HSE06 with spin–orbit coupling predicts that the junction between InP and In0.1875Al0.25Ga0.5625As0.6875Sb0.3125, coherently strained to (001)-oriented InP has a CBO (second layer − the first layer) of 0.221 eV, a VBO (first layer − the second layer) of -0.618 eV, a theoretical bandgap of the first layer of 1.384 eV and a theoretical bandgap of the second layer of 0.988 eV.
HSE06 with spin–orbit coupling predicts that the junction between Ga0.1875In0.8125As and Al0.3125In0.6875As, coherently strained to (001)-oriented InP has a CBO (second layer − the first layer) of 0.394 eV, a VBO (first layer − the second layer) of 0.188 eV, a theoretical bandgap of the first layer of 0.421 eV and a theoretical bandgap of the second layer of 1.00 eV.